Simulation summary

According to r²SCAN, LaBiNb2O8 (space group #3) has a hydrostatic piezoelectric coefficient of 3.0 pC/N, a least principal strain coefficient in a field along the polar axis of -3.2 pC/N, a largest piezoelectric shear coefficient of 58.8 pC/N and a largest coupling of a shear thickness vibration of 10.2 %. According to r²SCAN, K2W4O13 (space group #5) has a hydrostatic piezoelectric coefficient of 10.3 pC/N, a least principal strain coefficient in a field along the polar axis of -16.1 pC/N, a largest piezoelectric shear coefficient of 38.5 pC/N and a largest coupling of a shear thickness vibration of 21.3 %.